Simulation summary

At the r2SCAN+U level, Ni2MnV3(PO4)6 (P1, triclinic) shows an elastic constant (C24) of -11.3 GPa, an elastic constant (C25) of 1.4 GPa, an elastic constant (C26) of -25.6 GPa, an elastic constant (C34) of -11.1 GPa, an elastic constant (C35) of -16.3 GPa and an elastic constant (C36) of -9.1 GPa.
According to DFT (r2SCAN), PbCdS2 (R-3m, rhombohedral) has an energy above hull of 56 meV/atom, a cohesive energy of 3.13 eV/atom, a density of 6.84 g/cm³ and a formation energy with spin-orbit coupling of -0.619 eV/atom.
According to DFT (r2SCAN), NbAuB (Cmcm, orthorhombic) has a resistivity times mean free path along worst axis of 24.0 ×10⁻¹⁶ Ω m².
At the r2SCAN+U level, BaCo(PO4)2 (C2/m, monoclinic) shows an electrons per atom (filled shells, Ba 5p) of 6.0, a band centre from the valence band top (filled shells, Ba 5p) of -10.11 eV, an electrons per atom (filled shells, Co 3d) of 6.9, a band centre from the valence band top (filled shells, Co 3d) of -3.61 eV, an electrons per atom (filled shells, P 3p) of 1.0 and a band centre from the valence band top (filled shells, P 3p) of -5.02 eV.
According to hybrid DFT (HSE06), Sn on Mg's site in MgSnP2 (I-42d) has a transition level above valence band (+2/+1) of 1.46 eV, a transition level below conduction band (+2/+1) of 0.63 eV, a transition level above valence band (+1/0) of 1.68 eV and a transition level below conduction band (+1/0) of 0.42 eV.
According to DFT (r2SCAN), Sc6MgAl5 (Cmmm, orthorhombic) has a states at the Fermi level per eV per atom of its element (Sc 3d) of 0.65 and a states at the Fermi level per eV per atom of its element (Al 3p) of 0.13.
At the r2SCAN+rVV10 with HSE06 band edges level, the ThSe2(001) (Pnma)/GaAs(111)B (F-43m) heterointerface shows a valence offset (film less substrate) of -0.711 eV and a conduction offset (film less substrate) of -0.966 eV.
According to r2SCAN+rVV10, amorphous Hf66Al19Zr15 oxide (remark: a learned potential made the glass) has a density of 7.886 g/cm³, a Young's modulus of 151 GPa, a mean coordination of the cations of 6.09, a mean bond length of 2.066 Å and a formation energy of -3.63 eV/atom.
According to rev-vdW-DF2, ScZrRuRh (P4mm, tetragonal) (remark: doubtful: it includes the strain energy of another functional's geometry) has a formation energy of -0.83 eV/atom.
At the DFT (r2SCAN) level, PuRh2Si2 (I4/mmm, tetragonal) shows a density of 10.1 g/cm³.
According to HSE06 + spin-orbit coupling, electron carriers in BaAlTaO5 (C2/c, monoclinic) has a highest power factor over relaxation time (300 K) of 26 ×10¹⁰ W/(m K² s), a highest power factor over relaxation time (600 K) of 41 ×10¹⁰ W/(m K² s) and a highest power factor over relaxation time (900 K) of 54 ×10¹⁰ W/(m K² s).
According to r2SCAN+rVV10 and r2SCAN, BaCaMgSb2 (Cmc21, orthorhombic) has an elastic constant (C11) of 83.5 GPa, an elastic constant (C12) of 34.0 GPa, an elastic constant (C13) of 21.0 GPa, an elastic constant (C22) of 70.1 GPa, an elastic constant (C23) of 14.6 GPa and an elastic constant (C33) of 58.8 GPa.
At the DFT (r2SCAN) level, YAgGa (C2/m, monoclinic) shows a bulk modulus of 83 GPa.
According to hybrid DFT (HSE06), Cu5RuAl6 (Cmmm, orthorhombic) has an elastic Debye temperature of 445.4 K.
At the r2SCAN+rVV10 level, BaHgS2 (I4/mcm) shows a formation energy of -1.38 eV/atom.
At the the RPA on formation and cohesion (on r2SCAN's orbitals) level, Si4C2ON2 (Pnma, orthorhombic) shows a formation energy by the RPA of -1.04 eV per atom and a cohesive energy by the RPA of 5.93 eV per atom.